DFT results

Al3 Ru1 (Pm-3n, cubic) was studied in SOGGA11, where its unit-cell volume (8 atoms) equals 118.4 Å³.